{"formula": "Ca3MgFe2(CO3)6", "sg": "P-1", "xc": "r2SCAN+U", "K/G": 2.63, "speed of sound (longitudinal) [km/s]": 6.92, "sound velocity vT (shear mode) [km/s]": 3.47, "mean acoustic wave velocity [km/s]": 3.90, "ΘD [K]": 524, "glass limit of κ_lat [W/(m·K)]": 1.6}
{"formula": "monoclinic Cr2VS4", "sg": "C2/m", "xc": "r²SCAN", "RMS atomic displacement (Cr, a axis, 298 K) [angstrom]": 0.074, "root-mean-square displacement of chromium atoms along b at 298 K [angstrom]": 0.074, "Cr c-axis RMS displacement at 298 K [angstrom]": 0.071, "RMS atomic displacement (V, a axis, 298 K) [angstrom]": 0.074, "root-mean-square displacement of vanadium atoms along b at 298 K [angstrom]": 0.079, "V c-axis RMS displacement at 298 K [angstrom]": 0.075}
{"formula": "tetragonal CaAl2Se4", "sg": "I422", "xc": "rSCAN", "remark": "doubtful: it includes the strain energy of another functional's geometry", "E_f [eV atom⁻¹]": -1.38}
{"formula": "ZrNiAs", "sg": "Cmcm", "case": "+1.6% biaxial strain in the (001) plane", "xc": "HSE06+D3(BJ)", "N(E) within ~0.2 eV of EF [states/eV per atom]": 0.569}
{"formula": "orthorhombic ZrTi3Sb2", "sg": "Pmc21", "xc": "r²SCAN", "Néel temperature [K]": 357, "MFA critical temperature Tc [K]": 442, "spin wave (SW) bandwidth WSW [meV]": 320, "maximum spin-wave velocity [km/s]": 86}
{"formula": "monoclinic CaCr(PO4)2", "sg": "C2/m", "xc": "HSE06", "calculated minimum direct energy gap [eV]": 1.79}
{"formula": "hexagonal CaCuP", "sg": "P63/mmc", "case": "calcium self-interstitial (Ca_{i}), at the defect's most favorable μ limit", "xc": "r2SCAN with HSE06 band edges", "remark": "further charges may be stable", "energy of formation for net charge +2 with the electron chemical potential at the VBM [eV]": 4.80, "energy of formation for net charge +1 with the electron chemical potential at the VBM [eV]": 5.07, "energy of formation for net charge 0 with the electron chemical potential at the VBM [eV]": 5.45}
{"formula": "trigonal LaCoSeO6", "sg": "P312", "xc": "r2SCAN+U", "low-frequency dielectric constant": 14.5}
{"formula": "Si9C7", "sg": "P3m1", "case": "at 2 GPa", "xc": "MN15-L", "N(E) within ~0.4 eV of EF [states/eV per atom]": 0.167}
{"formula": "wurtzite AlN", "case": "nitrogen vacancy defect neighboring substitutional silicon on the aluminum site (Vac_{N}–Si_{Al})", "xc": "PBE0", "(+2/+1) thermodynamic transition level above the valence band edge [eV]": 3.52, "(+1/0) thermodynamic transition level above the valence band edge [eV]": 4.10, "acceptor ionization energy (0/-1) [eV]": 5.14, "(-1/-3) thermodynamic transition level above the valence band edge [eV]": 5.55}
{"formula": "tetragonal PrRh4B4", "sg": "P42/nmc", "xc": "r²SCAN", "second-order elastic constant C11 [GPa]": 430, "second-order elastic constant C12 [GPa]": 140, "second-order elastic constant C13 [GPa]": 145, "second-order elastic constant C33 [GPa]": 394, "second-order elastic constant C44 [GPa]": 72.2, "second-order elastic constant C66 [GPa]": 104}
{"formula": "β-ThAs2", "xc": "r²SCAN", "ε2^inter(3 eV)": 17, "ε2^inter(5 eV)": 11}